Crystal, Space group, Method, Optical absorption per unit volume of a small spherical particle in water between 400 and 700 nm [μm²/μm³], Optical absorption per unit volume of a small spherical particle in water between 700 and 1350 nm [μm²/μm³]
BaMgCuGa, R3m, r2SCAN, 23, 7.1
hexagonal Ir3Nb, #194, r2SCAN, 5.6, 3.7
orthorhombic AuYLaSi3, #69, r2SCAN, 14, 4.9
Sc2CuSi3, Fmmm, r2SCAN, 14, 4.7